First-principles data

SnPb₂SiO₈ in Cmmm by PET-OMAD-S (machine-learned potential) -> volume 12 Å³/atom
TiMnFe₂Ir₂Al₂ in P-4m2 by WC -> volume 13 Å³/atom